DFT results

compound; symmetry; case; method; result
C2 Mo1 N2 Ti3; P4mm, no. 99; -; SCAN; mean atomic volume 9.9 Å3/atom
Cu1 Ni1 Si1 Sr1; P63mc, no. 186; -; r2SCAN; electronic density of states near the Fermi level (within about 0.4 eV) 0.435 states/eV per atom
Au4 Ba2 Ga3 Sb1; C222, no. 21; K_Ba, substitution level 1/6; PBEsol; "cell parameter a 6.666 Å; b 6.681 Å; unit-cell edge length c 10.35 Å; average nearest-neighbor distance at the 18-coordinate dopant site 3.571 Å; volume change per atom -0.298 %"
I4 Na2 Pb1; Cmmm, no. 65; +1.2% (001) biaxial strain; r2SCAN; "lowest zone-center optical phonon frequency (negative if imaginary) 33.74 cm-1; orientationally averaged electronic relative permittivity εr,∞ 3.915; mean long-wavelength refractive index 1.979"